orthorhombic Ba2SrO3 in Fddd, electrons in the conduction band by HSE06+SOC -> thermopower at 600 K for a doping level of 1e+18 cm⁻³ -605 uV/K, thermopower at 600 K for a doping level of 1e+19 cm⁻³ -407 uV/K, thermopower at 600 K for a doping level of 1e+20 cm⁻³ -216 uV/K, thermopower at 600 K for a doping level of 1e+21 cm⁻³ -62 uV/K
monoclinic Cu2ZnSiSe2S2 in C2, holes in the valence band by HSE06+SOC -> thermopower at 600 K for a doping level of 1e+18 cm⁻³ 668 uV/K, thermopower at 600 K for a doping level of 1e+19 cm⁻³ 471 uV/K, thermopower at 600 K for a doping level of 1e+20 cm⁻³ 283 uV/K, thermopower at 600 K for a doping level of 1e+21 cm⁻³ 139 uV/K
rhombohedral Ag3TiF7 in R3m, holes in the valence band by r2SCAN+SOC (remark: The holes are so heavy that they may hop rather than move in bands, which the calculation assumes) -> thermopower at 600 K for a doping level of 1e+18 cm⁻³ 908 uV/K, thermopower at 600 K for a doping level of 1e+19 cm⁻³ 710 uV/K, thermopower at 600 K for a doping level of 1e+20 cm⁻³ 511 uV/K, thermopower at 600 K for a doping level of 1e+21 cm⁻³ 311 uV/K
orthorhombic HgCdSe2 in Pmn21, holes in the valence band by r2SCAN+SOC (remark: The undoped crystal's own electrons and holes change the coefficient by 10 μV/K or more up to 10¹⁸ per cm³ at 300 K, up to 10¹⁹ at 600 K and up to 10²⁰ at 900 K, and the second set's often at heavier doping and lower temperature too. Those values, of which some even have their sign reversed, hang on the gap, and on giving electrons and holes the same relaxation time. r2SCAN usually makes a gap too narrow. HSE06 gives these bands a gap of 0.56 eV) -> thermopower at 600 K for a doping level of 1e+18 cm⁻³ -106 uV/K, thermopower at 600 K for a doping level of 1e+19 cm⁻³ 169 uV/K, thermopower at 600 K for a doping level of 1e+20 cm⁻³ 210 uV/K, thermopower at 600 K for a doping level of 1e+21 cm⁻³ 89 uV/K
Ba2Zn2O2TeSe in P3m1, electrons by r2SCAN+SOC -> thermopower at 600 K for a doping level of 1e+18 cm⁻³ -446 uV/K, thermopower at 600 K for a doping level of 1e+19 cm⁻³ -252 uV/K, thermopower at 600 K for a doping level of 1e+20 cm⁻³ -82 uV/K
ScGaO3 in P63cm, electrons by HSE06+SOC -> thermopower at 600 K for a doping level of 1e+18 cm⁻³ -472 uV/K, thermopower at 600 K for a doping level of 1e+19 cm⁻³ -277 uV/K, thermopower at 600 K for a doping level of 1e+20 cm⁻³ -112 uV/K
Te2Se in R3m, holes by r2SCAN+SOC (remark: The undoped crystal's own electrons and holes change the coefficient by 10 μV/K or more up to 10¹⁹ per cm³ at 600 K and up to 10²⁰ at 900 K, and the second set's often at heavier doping and lower temperature too. Those values, of which some even have their sign reversed, hang on the gap, and on giving electrons and holes the same relaxation time. r2SCAN usually makes a gap too narrow. HSE06 gives these bands a gap of 0.41 eV) -> thermopower at 600 K for a doping level of 1e+18 cm⁻³ 73 uV/K, thermopower at 600 K for a doping level of 1e+19 cm⁻³ 441 uV/K, thermopower at 600 K for a doping level of 1e+20 cm⁻³ 330 uV/K, thermopower at 600 K for a doping level of 1e+21 cm⁻³ 154 uV/K
tetragonal NbO(AsO4) in P4/n, electrons in the conduction band by HSE06+SOC -> thermopower at 600 K for a doping level of 1e+18 cm⁻³ -609 uV/K, thermopower at 600 K for a doping level of 1e+19 cm⁻³ -412 uV/K, thermopower at 600 K for a doping level of 1e+20 cm⁻³ -221 uV/K, thermopower at 600 K for a doping level of 1e+21 cm⁻³ -64 uV/K
triclinic Li3BP2O8 in P-1, electrons in the conduction band by HSE06+SOC -> thermopower at 600 K for a doping level of 1e+18 cm⁻³ -521 uV/K, thermopower at 600 K for a doping level of 1e+19 cm⁻³ -324 uV/K, thermopower at 600 K for a doping level of 1e+20 cm⁻³ -144 uV/K
GaTiSbO6 in P42nm, holes by HSE06+SOC -> thermopower at 600 K for a doping level of 1e+18 cm⁻³ 635 uV/K, thermopower at 600 K for a doping level of 1e+19 cm⁻³ 437 uV/K, thermopower at 600 K for a doping level of 1e+20 cm⁻³ 244 uV/K, thermopower at 600 K for a doping level of 1e+21 cm⁻³ 88 uV/K
monoclinic Sr2(O2)F2 in C2/m, holes in the valence band by r2SCAN+SOC -> thermopower at 600 K for a doping level of 1e+18 cm⁻³ 732 uV/K, thermopower at 600 K for a doping level of 1e+19 cm⁻³ 534 uV/K, thermopower at 600 K for a doping level of 1e+20 cm⁻³ 336 uV/K, thermopower at 600 K for a doping level of 1e+21 cm⁻³ 147 uV/K
orthorhombic La2ZnSnS5 in Cmc21, electrons in the conduction band by HSE06+SOC -> thermopower at 600 K for a doping level of 1e+18 cm⁻³ -573 uV/K, thermopower at 600 K for a doping level of 1e+19 cm⁻³ -375 uV/K, thermopower at 600 K for a doping level of 1e+20 cm⁻³ -186 uV/K, thermopower at 600 K for a doping level of 1e+21 cm⁻³ -40 uV/K
rhombohedral RbScO2 in R-3m, holes in the valence band by r2SCAN+SOC -> thermopower at 600 K for a doping level of 1e+18 cm⁻³ 844 uV/K, thermopower at 600 K for a doping level of 1e+19 cm⁻³ 646 uV/K, thermopower at 600 K for a doping level of 1e+20 cm⁻³ 448 uV/K, thermopower at 600 K for a doping level of 1e+21 cm⁻³ 251 uV/K
PbZrO3 in Cm, electrons by HSE06+SOC -> thermopower at 600 K for a doping level of 1e+18 cm⁻³ -470 uV/K, thermopower at 600 K for a doping level of 1e+19 cm⁻³ -275 uV/K, thermopower at 600 K for a doping level of 1e+20 cm⁻³ -108 uV/K
monoclinic In(NH3)(NH2)F2 in P21/c, electrons in the conduction band by r2SCAN+SOC -> thermopower at 600 K for a doping level of 1e+18 cm⁻³ -480 uV/K, thermopower at 600 K for a doping level of 1e+19 cm⁻³ -285 uV/K, thermopower at 600 K for a doping level of 1e+20 cm⁻³ -114 uV/K
ZrGe2F8 in C2/m, holes by HSE06+SOC -> thermopower at 600 K for a doping level of 1e+18 cm⁻³ 774 uV/K, thermopower at 600 K for a doping level of 1e+19 cm⁻³ 576 uV/K, thermopower at 600 K for a doping level of 1e+20 cm⁻³ 378 uV/K, thermopower at 600 K for a doping level of 1e+21 cm⁻³ 183 uV/K